First-principles data

Calculations on VO₂ (Cmcm, No. 63) with r2SCAN+U yield a density of 3.86 g/cm³. In the lab, VO2 (P21/c) shows a density of 4.65 g/cm³ (specific gravity).
With r²SCAN, we obtain for CsV₂As₂ (I4/mmm, No. 139) a density of 4.97 g/cm³, a cohesive energy of 3.73 eV/atom and a states at Fermi level of 0.306 per eV per atom.
With r²SCAN, we obtain for CuMgO₂ (Cmme, No. 67) a density of 5.30 g/cm³, an energy above competing phases of 37 meV/atom and a cohesive energy of 4.65 eV/atom.
Calculations on BaBS₃ (P1, No. 1) with r²SCAN yield a density of 3.15 g/cm³, an energy above competing phases of 43 meV/atom and a cohesive energy of 4.70 eV/atom.
Calculations on ZnIn₂TeS₃ (P2/m, No. 10) with r2SCAN+rVV10 yield a density of 4.85 g/cm³, an energy above competing phases of 44 meV/atom and a cohesive energy of 3.38 eV/atom.
With r²SCAN, we obtain for TiOsSi₆ (R-3, No. 148) a density of 5.18 g/cm³ and a cohesive energy of 5.13 eV/atom.
Calculations on CePdZn (Pnma, No. 62) with r²SCAN yield a density of 8.32 g/cm³.
Calculations on ZnTi₃V₂N₆ (Pc, No. 7) with r²SCAN yield a density of 5.64 g/cm³ and a cohesive energy of 5.88 eV/atom.
With r²SCAN, we obtain for Zr3NbC4 (R-3m) a density of 6.85 g/cm³, an energy above competing phases of 7 meV/atom, a cohesive energy of 7.67 eV/atom and a states at Fermi level of 0.25 per eV per atom.
Calculations on amorphous ZrO₂-HfO₂-Nb₂O₅ (molar ratio 62.1:32.6:5.3) with r2SCAN+rVV10 (remark: a learned potential made the glass) yield a density of 6.690 g/cm³, a Young's modulus of 140.658 GPa, a mean coordination of the cations of 6.492, a mean bond length of 2.116 Å and a formation energy of -3.587 eV/atom.
With r²SCAN, we obtain for La₃Ag₃Bi₄ (I-43d, No. 220) a density of 9.26 g/cm³, an energy above competing phases of 45 meV/atom and a cohesive energy of 3.71 eV/atom.
Calculations on B₃₀Ti₇₀ glass with r²SCAN (remark: a learned potential made the glass) yield a density of 4.477 g/cm³, a mean coordination of 11.583, a mean bond length of 2.659 Å and a formation energy of -0.277 eV/atom.
Calculations on CdIn2SeS3 (Imm2) with r²SCAN yield a density of 5.10 g/cm³, an energy above competing phases of 13 meV/atom and a cohesive energy of 3.25 eV/atom.
Calculations on amorphous Al₂O₃-K₂O-CaO-SiO₂ (molar ratio 27.7:18.2:30.7:23.4) with r2SCAN+rVV10 (remark: a learned potential made the glass) yield a density of 2.64 g/cm³.
Calculations on VPd (P4/mmm, No. 123) with GGA-PBEsol yield a density of 9.588 g/cm³, a mean distance to the nearest neighbour of 2.653 Å, a lattice constant a of 2.653 Å, a lattice constant c of 3.871 Å and a mean distance from the Pd site to its 12 nearest neighbours of 2.682 Å.
With r2SCAN+rVV10, we obtain for K₃Ag₃Sb₂ (R-3m, No. 166) a density of 4.72 g/cm³, an energy above competing phases of -15 meV/atom and a cohesive energy of 2.63 eV/atom.
With r²SCAN, we obtain for AlCr4Se8 (F-43m) a density of 5.10 g/cm³, an energy above competing phases of 11 meV/atom, a cohesive energy of 3.74 eV/atom and a states at Fermi level of 0.68 per eV per atom.
Calculations on Gd₂B₅ (P2₁/c, No. 14) with r²SCAN yield a density of 6.84 g/cm³, an energy above competing phases of -41 meV/atom, a cohesive energy of 6.20 eV/atom and a states at Fermi level of 0.16 per eV per atom. Measurements on it find a density of 6.74 g/cm³ (monoclinic, theoretical density).
Calculations on Ti4TaN5 (Immm) with r²SCAN yield a density of 7.55 g/cm³, an energy above competing phases of 55 meV/atom, a cohesive energy of 6.82 eV/atom and a states at Fermi level of 0.43 per eV per atom.
Calculations on Y₈In₂Ga (C2/m, No. 12) with r²SCAN yield a density of 5.24 g/cm³.
With r2SCAN+rVV10, we obtain for CsAsSeS5 (Pmn21) a density of 3.16 g/cm³ and a cohesive energy of 3.12 eV/atom.
With r2SCAN+rVV10, we obtain for amorphous Ta59Lu22Si19 oxide (remark: a learned potential made the glass) a density of 7.020 g/cm³, a Young's modulus of 88.6 GPa, a mean coordination of the cations of 5.49, a mean bond length of 1.989 Å and a formation energy of -3.15 eV/atom.
With GGA-PBEsol, we obtain for TbPd4Au (F-43m) a density of 12.81 g/cm³, a mean distance to the nearest neighbour of 2.761 Å, a lattice constant a of 7.400 Å and a mean distance from the Pd site to its 6 nearest neighbours of 2.616 Å.
With r²SCAN, we obtain for Sr₂Pd₄GeSb₃ (P-4m2, No. 115) a density of 7.66 g/cm³.
Calculations on Ba₃MoN₃ (P6₃/m, No. 176) with r²SCAN yield a density of 5.31 g/cm³, an energy above competing phases of 20 meV/atom, a cohesive energy of 4.64 eV/atom and a states at Fermi level of 0.13 per eV per atom.
Calculations on chalcopyrite-type CuPN₂ with r²SCAN yield a density of 5.32 g/cm³, an energy above competing phases of 16 meV/atom and a cohesive energy of 4.48 eV/atom.
With r²SCAN, we obtain for La₂AgAl₄Si₃ (P-4m2, No. 115) a density of 4.83 g/cm³.
With r²SCAN, we obtain for NaCaMnH₆ (F-43m, No. 216) a density of 2.27 g/cm³.
Calculations on amorphous HfO₂-Ta₂O₅ (molar ratio 88.3:11.7) with r2SCAN+rVV10 (remark: a learned potential made the glass) yield a density of 8.93 g/cm³.
With r²SCAN, we obtain for Ba₂CaMg₃Sn₄ (P-4m2, No. 115) a density of 4.62 g/cm³.
With HSE, we obtain for Be₂PbZnTe₄ (P3m1, No. 156) a density of 5.756 g/cm³, a mean distance to the nearest neighbour of 2.603 Å, a lattice constant a of 4.164 Å, a lattice constant c of 15.39 Å and a mean distance from the Pb site to its 4 nearest neighbours of 3.119 Å.
Calculations on YTiP (P4/nmm, No. 129) with r²SCAN yield a density of 4.90 g/cm³, an energy above competing phases of 22 meV/atom, a cohesive energy of 5.30 eV/atom and a states at Fermi level of 0.52 per eV per atom.